DFT results

ScCuSe2 in P2_1/c was studied in r2SCAN shifted to the HSE06 gap, where its calculated onset above band gap equals 0.59 eV, its onset of direct absorption at 10 per μm equals 2.28 eV, its direct absorption at 589 nm equals 0.69 per μm and its efficiency of an ideal solar cell 0.5 μm thick by direct absorption equals 16.8 %.
Pd3SrSi2 in P6/mmm was studied in r²SCAN, where its resistivity times mean free path along worst axis equals 18.5 ×10⁻¹⁶ Ω m².
Within r2SCAN with HSE06 band edges, C replacing O in ZnAgPO4 in P2_1 (lattice site 2a (0.33 0.47 0.16), host decomposition products as atomic reservoirs) is found to have a formation energy with Fermi level in mid gap of 7.76 eV.
Within r²SCAN, Ba2In3Ga4Al in P-4m2 is found to have a states at the Fermi level per eV per atom of its element (Ba 5d) of 0.19, a states at the Fermi level per eV per atom of its element (In 5s) of 0.034, a states at the Fermi level per eV per atom of its element (In 5p) of 0.19, a states at the Fermi level per eV per atom of its element (Ga 4s) of 0.039, a states at the Fermi level per eV per atom of its element (Ga 4p) of 0.24 and a states at the Fermi level per eV per atom of its element (Al 3p) of 0.20.
Zn2Ti4O in Fd-3m was studied in r²SCAN, where its interband ε2 (0.5 eV) equals 50, its interband ε2 (0.75 eV) equals 37, its interband ε2 (1 eV) equals 35, its interband ε2 (1.25 eV) equals 33, its interband ε2 (1.5 eV) equals 28 and its interband ε2 (2 eV) equals 21.
A Ge-site vacancy in Be2Ge2AsP3 in C2 was studied in HSE06 (remark: further charges may be stable), where its transition level above valence band (+1/0) equals 0.25 eV and its transition level below conduction band (+1/0) equals 1.23 eV.
Ta5V3 in P4/mmm (+1% biaxial strain parallel to (001)) was studied in PBEsol, where its volume equals 16.1 Å³/atom.
Within r2SCAN+rVV10, amorphous Zr35Al27Ti21Si17 oxide (remark: a learned potential made the glass; this method failed its lab check; its conductivities tend to be low) is found to have a Allen-Feldman thermal conductivity at 300 K of 1.01 W/(m K) and a thermal diffusivity at 300 K of 0.428 mm²/s.